triclinic barium bismuth fluoride BaBi2F12 (P-1), nanosheet, layer count 1 by r²SCAN+D3(BJ) → cleavage energy E_cl 0.28 J/m2
cubic rhodium copper silicide Rh2CuSi (Fm-3m) by r2SCAN meta-GGA (remark: metallic, and in good metals electrons carry most of the heat) → electronic thermal conductivity from the Wiedemann–Franz law at 300 K 130 W m-1 K-1, K/G 2.84, speed of sound (longitudinal) 6.06 km/s, shear wave velocity 2.96 km/s, average acoustic velocity 3.33 km/s, Debye characteristic temperature 428 K, theoretical minimum κ_L 1.2 W m-1 K-1